Calculated properties

Crystal	Space group	Theory	Result
Rb2ZnP2Se6	#2	r²SCAN+rVV10	cell volume V (Z = 2) 627.2 Å³
MnNiTe2	#166	PBEsol	cell volume V (hexagonal axes, 12 atoms) 237.2 Å³
Ni3Sn	#139	PET-MAD-S 1.6 (machine-learned potential)	cell volume V (Z = 2) 100.2 Å³; volume per atom 12.53 Å³
WIr2	#12	r²SCAN	cell volume V 176.0 Å³; number of atoms in the cell 12
La5As4Sb	#12	PBEsol	cell volume V 589.5 Å³; number of formula units Z 2
NbSb	P213	HSE03	cell volume V 158.2 Å³; number of formula units Z 4
Cs9SbTe3	#123	r²SCAN+rVV10	cell volume V (Z = 1) 710.6 Å³
InAlAsP	#25	MACE-MPA-0 (machine-learned potential)	cell volume V 99.03 Å³; number of formula units Z 1
La3HfBi5	#193	r²SCAN+rVV10	cell volume V 542.5 Å³; number of formula units Z 2; volume per atom 30.14 Å³
BaSnS3	#62	r²SCAN+rVV10	cell volume V 488.6 Å³; number of formula units Z 4; volume per atom 24.43 Å³
CaRuNiSi2	#119	r²SCAN	cell volume V (Z = 2) 159.1 Å³
Mg3AlN3	#123	r²SCAN	cell volume V 82.86 Å³; number of atoms in the cell 7